(110)-oriented chalcopyrite lithium indium telluride surface (space group I-42d, No. 122) / r²SCAN / surface ionisation energy 5.85 eV